Within linear response in PBEsol, tetragonal Ba₃Nb₂S₇ [I4/mmm] is found to have an electron-phonon coupling strength of 0.30.
Within linear response in PBEsol, orthorhombic OSbSc₂ [Pmmn] (remark: relaxed again into space group P4/nmm) is found to have an electron-phonon coupling strength of 0.36.